Simulation summary

crystal  space group  theory  calculated bandgap [eV]
LiGdF4  I41/a  revPBE+D3  4.75
AuAlO2  Pna2_1  mBJ  1.65
Tl3TeO3F3  R3  HSE06  4.19
RbLaI4  C2/c  HSE06  3.99